Simulation summary

r²SCAN predicts that Sc₄ON (Imma) has an incompressibility of 112 GPa. r²SCAN gives TlPO3 (P21/c) an incompressibility of 29 GPa. r²SCAN predicts that the Sc-Ag-In compound ScAgIn₂ (P4/mmm) has an incompressibility of 77 GPa. PBEsol gives MoNb₂TiB₄C₂ (R3m) an incompressibility of 301 GPa. r²SCAN gives Sr₅Si₂As (I4/mcm) an incompressibility of 36 GPa. r²SCAN gives the Ca-Ga-Al compound CaGa₂Al₄ (P4₂/mnm) an incompressibility of 70 GPa. r²SCAN+rVV10 gives SrSi₇N₁₀ (Pc) an incompressibility of 166 GPa. r²SCAN predicts that the Mg-Cu-Zn compound Mg₂Cu₅Zn (P4/mmm) has an incompressibility of 107 GPa. PET-OMat-S (machine-learned potential) gives Hg₄S₃Te (Pm) an incompressibility of 44 GPa. r²SCAN predicts that FePb4 (P4/mcc) (on the lattice of FeSn4) (remark: doubtful) has an incompressibility of 101 GPa. r²SCAN+rVV10 predicts that Ba₃ZrS₅ (barium zirconium sulfide) (I4/mcm) has an incompressibility of 41 GPa. Stillinger-Weber (force field) gives CdZn3SeTe3 (Amm2) an incompressibility of 64 GPa.